Compound; Space group; System; Theory; Result; experiment
rubidium sodium calcium chloride (RbNaCaCl4); #74; -; r2SCAN+rVV10; "magnitude of e²qQ/h at the Na site 2.61 MHz; maximum sodium nuclear quadrupole resonance (NQR) frequency 1.33 MHz; Vzz(Ca) -1.93 ×10²¹ V/m²; calcium electric field gradient (EFG) asymmetry parameter 0.08; magnitude of e²qQ/h at the Ca site 1.90 MHz; maximum calcium nuclear quadrupole resonance (NQR) frequency 0.408 MHz"; -
Au-Sn compound AuSn; #187; on the lattice of AuAl; N12; theoretical electronic band gap 0.00 eV; unstrained AuSn (B8_1, P63/mmc): band gap 0 eV (a metal, no gap)